DFT results

compound & space group & theory & mean atomic volume [Å³/atom] \\
\hline
MgNbCu4 & F-43m & GGA-PBEsol & 13.5 \\